- hexagonal MgNiP (#187): DFT (r2SCAN) density 4.26 g/cm^3, E$_{coh}$ 3.87 eV atom⁻¹, electronic density of states at the Fermi level N(E$_{F}$) 0.37 per eV per atom
- YNi2Si2 (I4/mmm): DFT (r2SCAN) calculated E$_{gap}$ 0.00 eV